Simulation summary

[DFT (PBEsol)] YZrIn2 (space group Fm-3m): electronic density of states near the Fermi level (within about 0.2 eV) = 1.229 states/eV per atom, ⟨v_F⟩ = 2.807 10⁵ m/s, directionally averaged bare plasma frequency = 4.283 eV, direction-averaged ρλ = 11.49 10⁻¹⁶ Ω m²
[r2SCAN+rVV10 with HSE06 band edges] ordered In0.75Al0.25As (space group #215), As_Al defect: unpaired electron count at charge +2 = 0.00, unpaired electron count at charge +1 = 1, unpaired electron count at charge 0 = 0.00